Calculated properties

tetragonal Sc3In2N5 (I4/mmm)
functional: MACE-MPA-0 (machine-learned potential)
conventional cell volume: 242.5 Å³
number of formula units Z: 2

monoclinic BaYO(BO3) (P2_1/c)
functional: DFT-HSE06
conventional cell volume (28 atoms): 403.5 Å³

tetragonal calcium carbide (P4_2/mnm)
functional: r²SCAN+rVV10
conventional cell volume: 102.1 Å³
number of atoms in the cell: 6

In2Ga2Al3As7 (I-4m2)
functional: DFT-PBEsol
conventional cell volume: 679.2 Å³
number of formula units Z: 2

rhombohedral Zr3CN (R3m)
functional: PET-OMAD-S (machine-learned potential)
conventional cell volume (hexagonal axes): 221.2 Å³
number of atoms in the cell: 15

monoclinic bismuth monochloride (C2/m)
functional: r²SCAN+D4
conventional cell volume: 509.1 Å³
number of atoms in the cell: 16

orthorhombic Rh2Pt (Pnma)
functional: DFT-PBEsol
conventional cell volume: 168.1 Å³
number of atoms in the cell: 12

AgCd (Pm-3m)
functional: SCAN
conventional cell volume: 36.94 Å³
number of formula units Z: 1

NaAuO2 (C2/c)
functional: DFT-r2SCAN
conventional cell volume (Z = 4): 242.6 Å³

tetragonal HgGaAlTe4 (I-4)
functional: PET-OMAD-S+D3(BJ) (machine-learned potential)
conventional cell volume: 416.4 Å³
number of formula units Z: 2

monoclinic Cd3Sn2Se2Te3 (C2/m)
functional: DFT (LDA)
conventional cell volume (Z = 2): 523.3 Å³

tetragonal Ta8Ni3C (P422)
functional: r²SCAN+rVV10
conventional cell volume (Z = 1): 176.5 Å³
volume per atom: 14.71 Å³

CaClBr (P21/m)
functional: SevenNet-l3i5 (machine-learned potential)
conventional cell volume: 176.6 Å³
number of atoms in the cell: 6

orthorhombic YNiGaGe2 (Cmmm)
functional: DFT-r2SCAN
conventional cell volume (20 atoms): 359.6 Å³

monoclinic HfNbN2 (C2)
functional: PET-MAD-S 1.6 (machine-learned potential)
conventional cell volume (Z = 8): 360.7 Å³

rhombohedral SrBi2TiO6 (R32)
functional: BLYP
conventional cell volume (hexagonal axes): 536.9 Å³
number of atoms in the cell: 30

hexagonal Ru3Ir (P-6m2)
functional: DFT-r2SCAN
conventional cell volume (4 atoms): 54.67 Å³

rhombohedral SrCaNH (R3m)
functional: DFT-r2SCAN
conventional cell volume (hexagonal axes, Z = 3): 214.0 Å³

monoclinic ordered Hf0.25Zr0.75N (C2/m)
functional: DFT-PBEsol
conventional cell volume (16 atoms): 187.0 Å³

orthorhombic CuMn2F6 (Pbcn)
functional: r²SCAN+U
conventional cell volume: 439.9 Å³
number of formula units Z: 4
volume per atom: 12.22 Å³

Ge3N4 (P63/mmc)
functional: DFT-r2SCAN
conventional cell volume: 159.9 Å³
number of formula units Z: 2

cubic CSiO4 (F-43m)
functional: DFT-r2SCAN
conventional cell volume: 318.0 Å³
number of formula units Z: 4
volume per atom: 13.25 Å³

Li2AlGaSe4 (I-4)
functional: PET-OMAD-S (machine-learned potential)
conventional cell volume: 367.0 Å³
number of atoms in the cell: 16
volume per atom: 22.94 Å³

BaPdGe (P213)
functional: DFT-r2SCAN
conventional cell volume: 315.2 Å³
number of formula units Z: 4